Compound; Space group; System; Functional; Remark; Result
Ba1 Cu1 F1 S1; P4/nmm, #129; sulfur vacancy defect; r²SCAN with HSE06 band edges; further charges may be stable; "zero phonon line (electron capture at charge +2) 1.67 eV; relaxation energy (electron capture at charge +2) 0.56 eV; mean phonon energy (electron capture at charge +2) 20 meV; lower bound on the Huang Rhys factor (electron capture at charge +2) 27.9; classical barrier to nonradiative capture (electron capture at charge +2) 0.56 eV; emission peak if radiative (electron capture at charge +2) 1.12 eV"
F1 Na5 O16 Pr4 Si4; I-4, #82; fluorine-site sulfur; r²SCAN with HSE06 band edges; further charges may be stable; "zero phonon line (electron capture at charge 0) 4.05 eV; relaxation energy (electron capture at charge 0) 1.42 eV; mean phonon energy (electron capture at charge 0) 50 meV; lower bound on the Huang Rhys factor (electron capture at charge 0) 28.6; classical barrier to nonradiative capture (electron capture at charge 0) 1.22 eV; emission peak if radiative (electron capture at charge 0) 2.63 eV"
Cd3 S1 Se2; Cc, #9; sulfur-on-cadmium antisite defect, 4a (0.02, 0.42, 0.01); r²SCAN+rVV10 with HSE06 band edges; -; "zero phonon line (electron capture at charge +1) 1.28 eV; relaxation energy (electron capture at charge +1) 0.51 eV; mean phonon energy (electron capture at charge +1) 26 meV; lower bound on the Huang Rhys factor (electron capture at charge +1) 19.3; classical barrier to nonradiative capture (electron capture at charge +1) 0.29 eV; emission peak if radiative (electron capture at charge +1) 0.77 eV"
2H-MoS2; P63/mmc; Ag on Mo's site; HSE06; -; "zero phonon line (electron capture at charge 0) 0.86 eV; relaxation energy (electron capture at charge 0) 0.04 eV; emission peak if radiative (electron capture at charge 0) 0.82 eV; emission width at 300 K (electron capture at charge 0) 0.11 eV"